Calculated properties

We ran DFT (r2SCAN) on the 193Ir nuclear gamma resonance (NGR) spectrum of IrSn3Y4 (space group Pmm2) and found that its Ir isomer shift relative to Ir metal is 1.22 mm/s.
When the 193Ir Mössbauer spectrum of Mg2RhIrO6 (space group R3) is calculated with DFT (r2SCAN), the Ir isomer shift relative to Ir metal is -0.54 mm/s.